Ni₂As in No. 36 was studied in DFT-r2SCAN, where its volume of the conventional unit cell equals 292.8 Å³, its number of formula units Z equals 8 and its volume per atom equals 12.20 Å³.

Cd3Hg3S4Te2 in P3m1 was studied in PET-OMat-S (machine-learned potential), where its volume of the conventional unit cell (Z = 1) equals 356.3 Å³.

Within DFT-HSE06, TaPtAl in No. 216 is found to have a volume of the conventional unit cell of 218.5 Å³ and a number of formula units Z of 4.

URhGa₅ in No. 123 was studied in PET-OMat-S (machine-learned potential), where its volume of the conventional unit cell (Z = 1) equals 127.7 Å³.

SnN₂O₆ in No. 11 was studied in r2SCAN+rVV10, where its volume of the conventional unit cell equals 246.8 Å³ and its number of atoms in the cell equals 18.

hexagonal yttrium orthoaluminate was studied in DFT-PBEsol, where its volume of the conventional unit cell (Z = 2) equals 116.5 Å³ and its volume per atom equals 11.65 Å³.

Within DFT-PBEsol, CaSnF₆ in No. 225 is found to have a volume of the conventional unit cell of 600.2 Å³, a number of atoms in the cell of 32 and a volume per atom of 18.76 Å³.

Within rVV10, Pb4H8N2S2 in C2/c is found to have a volume of the conventional unit cell (Z = 4) of 1064 Å³.

Mn₃Cu₂IrSi₆ in No. 12 was studied in DFT-HSE06, where its volume of the conventional unit cell (24 atoms) equals 273.3 Å³.

rocksalt tin arsenide in No. 225 was studied in DFT-r2SCAN, where its volume of the conventional unit cell equals 190.3 Å³, its number of formula units Z equals 4 and its volume per atom equals 23.79 Å³.

Within DFT-r2SCAN, GaAsP2O8 in P1 is found to have a volume of the conventional unit cell of 331.4 Å³, a number of formula units Z of 2 and a volume per atom of 13.81 Å³.

Within PET-MAD-S 1.6 (machine-learned potential), ZrNbGe₂ in No. 71 is found to have a volume of the conventional unit cell (Z = 2) of 144.0 Å³.

Li₂AgSn in No. 216 was studied in DFT-PBEsol, where its volume of the conventional unit cell equals 272.2 Å³, its number of formula units Z equals 4 and its volume per atom equals 17.02 Å³.

Within SOGGA, TaVGe2Si2 in C2/m is found to have a volume of the conventional unit cell of 170.5 Å³, a number of atoms in the cell of 12 and a volume per atom of 14.21 Å³.

Within DFT-PBE, KLiSiF₆ in No. 216 is found to have a volume of the conventional unit cell of 468.4 Å³ and a number of formula units Z of 4.

Within r2SCAN+rVV10, BaZrTe₃ in No. 62 is found to have a volume of the conventional unit cell (Z = 4) of 672.8 Å³ and a volume per atom of 33.64 Å³.

Within BEEF-vdW, Sc₄FeCo in No. 123 is found to have a volume of the conventional unit cell (Z = 1) of 113.2 Å³.

Sb8Te3S9 in Pm was studied in PET-OMat-S+D3(BJ) (machine-learned potential), where its volume of the conventional unit cell (20 atoms) equals 514.0 Å³ and its volume per atom equals 25.70 Å³.

Within r2SCAN+rVV10, KNaTh2Mg4P4N2 in P4mm is found to have a volume of the conventional unit cell (14 atoms) of 287.4 Å³.

Within DFT-PBEsol, CaNiAuSi₂ in No. 119 is found to have a volume of the conventional unit cell of 166.7 Å³, a number of formula units Z of 2 and a volume per atom of 16.67 Å³.

YRuIn5 in P4/mmm was studied in PET-OMat-S (machine-learned potential), where its volume of the conventional unit cell equals 164.5 Å³, its number of atoms in the cell equals 7 and its volume per atom equals 23.50 Å³.

Within DFT-r2SCAN, SrNiGe₃ in No. 107 is found to have a volume of the conventional unit cell of 189.9 Å³, a number of formula units Z of 2 and a volume per atom of 18.99 Å³.

Within WC, Ag₂Cu₂SeTe in No. 99 is found to have a volume of the conventional unit cell of 109.2 Å³ and a number of formula units Z of 1.

Within DFT-HSE06, Ca₂LaBiO₆ in No. 148 is found to have a volume of the conventional unit cell (hexagonal axes, 30 atoms) of 458.3 Å³.

Within DFT-r2SCAN, cesium tungstate (Cs₂WO₄) in No. 62 is found to have a volume of the conventional unit cell of 657.2 Å³ and a number of atoms in the cell of 28.

TiRu₃C₂N₂ in No. 139 was studied in PET-MAD-S 1.6 (machine-learned potential), where its volume of the conventional unit cell equals 157.8 Å³ and its number of atoms in the cell equals 16.

Fe₂CrTcO₆ in No. 1 was studied in r2SCAN+U, where its volume of the conventional unit cell (10 atoms) equals 104.2 Å³.

Within PET-OMat-S (machine-learned potential), NbW in No. 6 is found to have a volume of the conventional unit cell (Z = 3) of 102.7 Å³.

Sr₂LaPaP₄ in No. 10 was studied in r2SCAN+rVV10, where its volume of the conventional unit cell (8 atoms) equals 215.8 Å³.

Within HSEsol, bixbyite indium(III) oxide in No. 206 is found to have a volume of the conventional unit cell of 1018 Å³ and a number of formula units Z of 16.

calcium acetylide (CaC₂) in No. 71 was studied in DFT-r2SCAN, where its volume of the conventional unit cell equals 302.4 Å³, its number of atoms in the cell equals 18 and its volume per atom equals 16.80 Å³.

β-TaNO in P21/c was studied in PET-OMat-S (machine-learned potential), where its volume of the conventional unit cell (Z = 4) equals 130.4 Å³.